According to r²SCAN, Mn<sub>2</sub>RuN (space group R3m) (remark: metallic, and in good metals electrons carry most of the heat) has a Pugh's ductility index (B/G) of 1.55, a longitudinal sound velocity of 6.14 km s⁻¹, a S-wave velocity V<sub>S</sub> of 3.61 km s⁻¹, an average acoustic velocity of 4.00 km s⁻¹, a T<sub>Debye</sub> of 533 K and a lower limit of lattice thermal conductivity of 1.5 W m⁻¹ K⁻¹.
According to r²SCAN, ordered Hf<sub>0.5</sub>Zr<sub>1.5</sub>CS (space group P3m1) has a reflectance at a wavelength of 450 nm of 39 %, a reflectance at a wavelength of 550 nm of 45 %, a reflectance at a wavelength of 633 nm of 48 % and a reflectance at a wavelength of 650 nm of 51 %.